Zn3Hg4Se2Te5 (R3m), sheared by +1.5% between the [1-100] and [0001] axes
functional: BLYP
computed VBM–CBM gap: 0.00 eV

Ir2Y3Ge2 (Pbcm)
functional: DFT-r2SCAN
first-neighbor distance r(Ir–Ge): 2.50 angstrom
first-neighbor distance r(Y–Ir): 2.87 angstrom
first-neighbor distance r(Y–Ge): 2.96 angstrom

NpNiTlSe3 (P2_1/m), recoil-free γ-ray resonance absorption by neptunium-237
functional: r2SCAN+rVV10
neptunium isomer shift referenced to NpAl2: 11 mm/s

Ca3Al2O6 (I4/mmm), (101) surface, ending in AlO over O
functional: DFT-r2SCAN
energy of the lowest unoccupied surface state below the CBM: 0.18 eV
mean of the two principal surface stresses (tension positive): 3.0 N/m